MgTiMoO6 (magnesium titanium molybdenum oxide) (P42nm) | r²SCAN | effective hole mass parallel to the ab plane 1.9 m_0 | effective mass of holes in the c direction 2.9 m_0
BaFeBP2O9 (P-1) | r²SCAN+U | mean atoms-in-molecules (AIM) basin volume for Ba 23.9 Å³ | mean atoms-in-molecules (AIM) basin volume for Fe 7.9 Å³ | mean atoms-in-molecules (AIM) basin volume for B 1.2 Å³ | mean atoms-in-molecules (AIM) basin volume for P 2.8 Å³ | mean atoms-in-molecules (AIM) basin volume for O 14.7 Å³
Cs2BiCu3F11 (cesium bismuth copper fluoride) (Pm) | r²SCAN+U (remark: the magnetic order is undecided) | maximum magnetic moment on an individual atom 0.81 μ_B | magnetization 0.00 T | energy advantage of parallel spin alignment over the best alternative arrangement -13 meV per magnetic atom
C7H7IN2O3 (P-1) | r²SCAN+rVV10 | energy separation between the two highest valence bands 0.14 eV
Ti4CN3 (Pm-3m) | r²SCAN | superconducting energy gap 0.83 meV | relative width of the superconducting gap distribution 51 % | λ_L 38 nm | SC coherence length (ξ) 110 nm | electronic specific heat coefficient γ including electron-phonon enhancement 11 mJ/(K² mol of formula units) | sum of the spin-up and spin-down DOS at the Fermi energy 0.36 per eV per atom
HgZnSe2 (mercury zinc selenide) (I-42d), holes | HSE06 with spin–orbit coupling | maximum S²σ/τ at 300 K for abs(S) ≥ 100 μV/K 6.0 ×10¹⁰ W/(m K² s) | maximum S²σ/τ at 600 K for abs(S) ≥ 100 μV/K 23 ×10¹⁰ W/(m K² s)
RbCaVBr6 (rubidium calcium vanadium bromide) (P312) | r²SCAN+U+rVV10 | effective valence band density of states (300 K) 4.3e+20 cm^-3 | splitting between the top valence band and the next same-spin band 0.11 eV | energy separation between the spin-up and spin-down valence-band maxima 0.52 eV
AcBiO4 (actinium bismuth oxide) (I41/a) | r²SCAN | energy above the convex hull 28 meV per atom | E_coh per atom 5.00 eV per atom | density 8.57 g cm⁻³ | spin-orbit-corrected formation energy per atom -2.068 eV per atom
AgAl(SO4)2 (C2/m), (001) surface, ending in half a plane of Ag over O, from the bulk band edges | HSE | surface electron affinity χ 1.24 eV
FePtO4 (iron platinum oxide) (Cmmm) | r²SCAN+U | bare Drude plasma energy 2.40 eV | smallest eigenvalue of the unscreened plasma frequency tensor 1.51 eV | lowest plasmon energy ħω_pl 1.09 eV | energy width of the transparent range above the plasmon 0.00 eV | α_s (opaque sample) 71 % | visible light transmittance of a 10 nm film 67 %
Hf7SnO16 (hafnium tin oxide) (I-4m2) | GGA-PBEsol | volume 11.0 Å³ per atom
Mg4Sb2O (I4/mmm) | r²SCAN (remark: without LO-TO splitting) | highest optical phonon frequency at Γ 372 1/cm
intermetallic W2Mo2Ni (P1), (001)-plane biaxial strain: -1.5% | r²SCAN | volume 14.8 Å³ per atom
shandite-type Ni3Sn2S2 (R-3m) | r²SCAN | 1D u_rms(Ni) at 0 K 0.048 angstrom | 1D u_rms(Sn) at 0 K 0.041 angstrom | 1D u_rms(S) at 0 K 0.048 angstrom
rock-salt ScN (Fm-3m) | vdW-DF3-opt2 | ΔH_f -2.16 eV per atom [experimental value: formation enthalpy = -284.5 kJ/mol, or -1.474 eV/atom (single crystal, 298 K)]
intermetallic Ba3PtAg2 (P2/m) | r²SCAN | electronic density of states at the Fermi level N(E_F) 0.63 per eV per atom